## CsHgAs in C2/m
r²SCAN results
unit cell volume: 453.8 Å³
number of atoms in the cell: 12